{"formula": "Mg2Y3Sc", "sg": "No. 123", "xc": "r²SCAN", "lowest optical phonon at the zone centre (negative if imaginary) [cm⁻¹]": 73.91}